First-principles data

Q: What does r2SCAN give for tetragonal Ir4TiCa2Ge3 (P-4m2, #115) (remark: metallic, and in good metals electrons carry most of the heat)?
A: The ratio of bulk modulus to shear modulus is 2.65, the longitudinal sound velocity is 4.63 km s⁻¹, the shear sound velocity is 2.32 km s⁻¹, the average speed of sound is 2.60 km s⁻¹, the Debye temperature (ΘD) is 295 K and the minimum lattice thermal conductivity κ_min is 0.75 W/m-K.

Task: estimate the r2SCAN result for orthorhombic Sn5Co6Dy3 (Immm, #71) (remark: metallic, and in good metals electrons carry most of the heat).
Answer: ratio of bulk modulus to shear modulus 1.82, longitudinal sound velocity 4.39 km s⁻¹, shear sound velocity 2.47 km s⁻¹, average speed of sound 2.75 km s⁻¹, Debye temperature (ΘD) 310 K and minimum lattice thermal conductivity κ_min 0.74 W/m-K

Task: estimate the r2SCAN+rVV10 result for C2H13B11KNO (C2/m).
Answer: ratio of bulk modulus to shear modulus 2.22, longitudinal sound velocity 4.30 km s⁻¹, shear sound velocity 2.28 km s⁻¹, average speed of sound 2.55 km s⁻¹, Debye temperature (ΘD) 358 K and minimum lattice thermal conductivity κ_min 1.1 W/m-K

Task: estimate the r2SCAN result for hexagonal IrRu3Y2 (P6_3/mmc, #194) (remark: metallic, and in good metals electrons carry most of the heat).
Answer: ratio of bulk modulus to shear modulus 3.24, longitudinal sound velocity 5.02 km s⁻¹, shear sound velocity 2.34 km s⁻¹, average speed of sound 2.64 km s⁻¹, Debye temperature (ΘD) 302 K and minimum lattice thermal conductivity κ_min 0.80 W/m-K